Calculated properties

N3 Sr2 Ta1 (C2/c), for T = 300 K by r2SCAN => single-grain lattice thermal conductivity κ_l (a axis, 100 nm grain) 2.0 W/m-K, lattice contribution to the thermal conductivity along b within one grain of size 100 nm 1.7 W/m-K, lattice thermal conductivity along the c axis within a single 100 nm grain 1.6 W/m-K
Ge1 O6 Sn1 V1 (P4₂nm), for T = 300 K by r2SCAN+U => single-grain lattice thermal conductivity κ_l (a axis, 100 nm grain) 9.4 W/m-K, lattice contribution to the thermal conductivity along b within one grain of size 100 nm 9.4 W/m-K, lattice thermal conductivity along the c axis within a single 100 nm grain 9.7 W/m-K
CaMn(CO3)2 (R-3), at 300 K by r2SCAN+U => single-grain lattice thermal conductivity κ_l (a axis, 100 nm grain) 3.9 W/m-K, lattice contribution to the thermal conductivity along b within one grain of size 100 nm 3.9 W/m-K, lattice thermal conductivity along the c axis within a single 100 nm grain 3.3 W/m-K
InHfSbO6 (P-31c), at 600 K by r2SCAN => single-grain lattice thermal conductivity κ_l (a axis, 100 nm grain) 3.4 W/m-K, lattice contribution to the thermal conductivity along b within one grain of size 100 nm 3.4 W/m-K, lattice thermal conductivity along the c axis within a single 100 nm grain 3.0 W/m-K
Ba3 O6 W1 (R3̄), for T = 600 K by r2SCAN => single-grain lattice thermal conductivity κ_l (a axis, 100 nm grain) 1.4 W/m-K, lattice contribution to the thermal conductivity along b within one grain of size 100 nm 1.4 W/m-K, lattice thermal conductivity along the c axis within a single 100 nm grain 1.2 W/m-K
Cu1 Fe2 O8 Sr3 (Pmm2), for T = 300 K by r2SCAN+U (remark: metallic, and in good metals electrons carry most of the heat; the lattice part leaves out scattering by electrons, so may be too high) => single-grain lattice thermal conductivity κ_l (a axis, 100 nm grain) 3.1 W/m-K, lattice contribution to the thermal conductivity along b within one grain of size 100 nm 1.5 W/m-K, lattice thermal conductivity along the c axis within a single 100 nm grain 2.6 W/m-K
Ba4TeSeS2 (P2/m), at 300 K by r2SCAN+rVV10 => single-grain lattice thermal conductivity κ_l (a axis, 100 nm grain) 2.0 W/m-K, lattice contribution to the thermal conductivity along b within one grain of size 100 nm 2.2 W/m-K, lattice thermal conductivity along the c axis within a single 100 nm grain 2.0 W/m-K
Mg1 Pd2 Sb2 Zr1 (I4̄2d), for T = 300 K by r2SCAN => single-grain lattice thermal conductivity κ_l (a axis, 100 nm grain) 4.4 W/m-K, lattice contribution to the thermal conductivity along b within one grain of size 100 nm 4.4 W/m-K, lattice thermal conductivity along the c axis within a single 100 nm grain 4.3 W/m-K